{"formula": "Sn3Sc5Si", "sg": "P6_3/mcm, no. 193", "xc": "DFT-r2SCAN", "Fermi-level density of states [per eV per atom]": 0.54}
{"formula": "CuLaSi", "sg": "P-6m2, no. 187", "xc": "DFT-r2SCAN", "Fermi-level density of states [per eV per atom]": 0.51}